DFT results

monoclinic ZrO2 (P21/c), Hf on Zr's site next to N on O's site by HSE06 (remark: Hf_Zr–N_O(+5) may not be converged; shallow levels aren't counted) -> highest stable charge state 5 e
CuTiO₂(TeO₃) (P2₁/c) by r2SCAN+rVV10 -> calculated smallest valence-to-conduction band separation at the same k-point 1.15 eV
Tl₂PbAt₄ (Cmmm) by r2SCAN+rVV10 -> electric field gradient V_zz at Tl -2.92 ×10²¹ V/m², EFG asymmetry parameter η at the Tl site 0.40, electric field gradient V_zz at Pb 0.50 ×10²¹ V/m², EFG asymmetry parameter η at the Pb site 0.47
Hf2TiPt9 (P4/mmm), neutral Ti-on-Hf antisite, 24-atom cell by TM -> density of states within about 0.4 eV of the Fermi energy 0.507 states/eV per atom
crystalline W₃MoC₄ gate electrode on amorphous Al₂O₃ by r2SCAN (remark: a learned potential made the glass; this method failed its lab check) -> effective workfunction Φ_eff 4.193 eV
Cu(PF6)F (Imma) by r2SCAN and HSE06 -> static relative permittivity 4.9
CsAuSe3 (C2/c), +2.4% shear strain between [001] and [010] by r2SCAN -> wavenumber of the lowest-lying optical phonon at the Brillouin zone centre (negative if imaginary) 15.56 cm⁻¹
matlockite-type BaClF (P4/nmm) by r2SCAN -> average vibrational frequency of the barium atoms 100 cm⁻¹, average vibrational frequency of the chlorine atoms 137 cm⁻¹, average vibrational frequency of the fluorine atoms 229 cm⁻¹
orthorhombic strontium zirconate (Pnma) by evGW0@r2SCAN -> calculated direct band gap 5.716 eV
V3CrAl2C2 (P3m1) by r2SCAN -> normalized volume derivative of the magnetic moment, (V/M)(dM/dV) 3.41, bulk modulus of elasticity 172 GPa
TiCu₂ (Cmcm), at 600 K by r2SCAN -> 50% quantile of the κ_L-weighted phonon frequency distribution 96 cm⁻¹, 90% quantile of the κ_L-weighted phonon frequency distribution 180 cm⁻¹
Mn₃Fe₁₃ (Amm2) by PBEsol+DMFT at 600 K with a fixed double counting -> DMFT magnetic-ion character of the band-edge states (lesser of the two edge values, 0 if there is no gap or a broad band defines it) 0.00 %, site-averaged persistent magnetic moment μ_Mn in DMFT 2.86 μ_B
ZrCd₇Sb₁₆ (C2) by r2SCANh -> cell volume per atom 31.5 Å^3/atom
Fm-3m Li2Se(110) on Pnma Sr3SiO(100) by r2SCAN+rVV10 with HSE06 band edges -> valence band offset E_v(Li₂Se) − E_v(Sr₃SiO) -2.72 eV, conduction band offset E_c(Li₂Se) − E_c(Sr₃SiO) 0.269 eV
C₆H₈CdCl₂N₂ (P2₁/m) by r2SCAN+rVV10 -> m_h* at 11° from [101] 2.3 m_e, hole effective mass along b 3.7 m_e, m_h* at 18° from [101̄] 4.0 m_e
YZn2Ga (Amm2) by r2SCAN -> unscreened free-carrier plasma energy ħω_p 3.80 eV, unscreened plasma energy (minimum over polarisation directions) 3.24 eV, lowest bulk plasmon energy 13.94 eV, absorptance averaged over the solar spectrum in the opaque limit 41 %, daylight transmission at 10 nm thickness 17 %, bandwidth of hyperbolic dispersion 0.00 eV
La6GaSn (P4/mmm) by r2SCAN -> Drude plasma frequency 3.63 eV, rms electron group velocity at E_F 3.67 ×10⁵ m/s, bulk resistivity × electron mean free path 14.8 ×10⁻¹⁶ Ω m², spin polarisation of the current 1 %
Sc6SeTe8 (P3m1) by r2SCAN+rVV10 -> calculated bandgap 0.71 eV
scandium(III) sulfide (Sc₂S₃), nanosheet by r2SCAN -> ionization energy 7.38 eV
Ba5V3O12F (P63/m), Pm on Ba's site, site 4f at 1/3 2/3 0.0 by r2SCAN with HSE06 band edges (remark: further charges may be stable) -> spectral width of the emission at room temperature (h⁺ capture, initial q = 0) 0.46 eV
LaCo5Zn7 (Imm2) by r2SCAN -> electronic density of states at the Fermi level N(E_F) 0.49 per eV per atom
InMoO4 (P21/c) by r2SCAN+U -> O 2p orbital occupancy per atom 4.9, normalized first moment of the occupied O 2p projected density of states about the VBM -3.62 eV
ilmenite AgSbO3 (R-3), holes by r2SCAN with spin–orbit coupling (remark: The undoped crystal's own electrons and holes change the coefficient by 10 μV/K or more up to 10¹⁹ per cm³ at 600 K and up to 10²⁰ at 900 K, and the second set's often at heavier doping and lower temperature too. Those values, of which some even have their sign reversed, hang on the gap, and on giving electrons and holes the same relaxation time. r2SCAN usually makes a gap too narrow. HSE06 gives these bands a gap of 1.79 eV) -> maximum PF/τ at room temperature 31 ×10¹⁰ W/(m K² s), maximum PF/τ at 600 K 40 ×10¹⁰ W/(m K² s), maximum PF/τ at 900 K 38 ×10¹⁰ W/(m K² s)
AgRhS₂ (R3m), (101̄1)-oriented surface by r2SCAN -> surface energy per unit area 0.75 J m-2